Simulation summary

At the HSE06+D3 level, InNHCl [P2₁/c, monoclinic] shows a unit cell volume (16 atoms) of 246.7 Å³ and a volume per atom of 15.42 Å³.
At the r²SCAN level, Mg4TiNb3N8 [R-3m] shows a unit cell volume (hexagonal axes, Z = 3) of 493.4 Å³ and a volume per atom of 10.28 Å³.
According to TM, YIn₄N₅ [I4̄m2, tetragonal] has a unit cell volume of 322.7 Å³ and a number of atoms in the cell of 20.
At the r²SCAN level, ordered InP₀.₅As₀.₂₅Sb₀.₂₅ [P4̄2m, tetragonal] shows a unit cell volume of 229.1 Å³ and a number of atoms in the cell of 8.